Calculations on Sr2Au4InSn3 (space group P-4m2) with HSE12 yield a density of states within about 0.4 eV of the Fermi energy of 0.323 states/eV per atom. Calculations on Ta5NbS4 (space group Cmmm) with rVV10 (remark: doubtful) yield a density of states within about 0.4 eV of the Fermi energy of 0.524 states/eV per atom. With r2SCAN+SOC, we obtain for a neutral missing Au atom (site 1 of 3) in tetragonal Sr₂Au₄Ge₃As (space group P4̄m2) (30-atom cell) a density of states within about 0.4 eV of the Fermi energy of 0.375 states/eV per atom. With HSE, we obtain for tetragonal Ta-Rh-Pt compound Ta₃RhPt₂ (space group P4/mmm) a density of states within about 0.4 eV of the Fermi energy of 0.500 states/eV per atom. With DFT-LDA, we obtain for Sn incorporated on the Al sublattice in H-phase Ti₂AlC (25% Sn) a density of states within about 0.4 eV of the Fermi energy of 0.408 states/eV per atom. With vdW-DF-cx, we obtain for monoclinic Cd-Ag-Al compound CdAg₅Al₁₀ (space group Cm) (far pair) a density of states within about 0.4 eV of the Fermi energy of 0.342 states/eV per atom. With GGA-PBEsol, we obtain for P substituting for Te in NpTe (space group Pm-3m) (1 in 16) a density of states within about 0.4 eV of the Fermi energy of 2.870 states/eV per atom, a near-EF spin polarization of 88.86 %, a net μ_spin per cell of 75.42 μB and a max. atomic spin moment ms of 4.034 μB. Calculations on a neutral missing La atom (next to 2 Au and 5 Pt) in orthorhombic La-Pt-Au compound La₄Pt₃Au (space group Pmm2) (32-atom cell) with OFR2 yield a density of states within about 0.4 eV of the Fermi energy of 0.768 states/eV per atom. Calculations on Si incorporated on the Pt sublattice in L12 PtCu₃ (1 in 8) with DFT-LDA yield a density of states within about 0.4 eV of the Fermi energy of 0.320 states/eV per atom. With DFT-LDA, we obtain for tetragonal SrRuO₃ (space group I4/mcm) a density of states within about 0.4 eV of the Fermi energy of 0.644 states/eV per atom, a near-EF spin polarization of -10.31 % and a max. atomic spin moment ms of 0.980 μB. Experimentally, SrRuO3 (perovskite, Pnma) has an ordered moment of 1.4 μB (for Ru, neutron diffraction). With BEEF-vdW, we obtain for monoclinic Pt-Co-Ni-Cu compound Pt₄CoNiCu₈ (space group P2/m) a density of states within about 0.4 eV of the Fermi energy of 0.594 states/eV per atom, a near-EF spin polarization of -35.63 % and a max. atomic spin moment ms of 1.752 μB. Calculations on tetragonal Sc-Mn-Al compound ScMn₂Al₅ (space group I4/mmm) (+1.6% biaxial strain in the (001) plane) with SCAN yield a density of states within about 0.4 eV of the Fermi energy of 0.391 states/eV per atom and a max. atomic spin moment ms of 3.219 μB.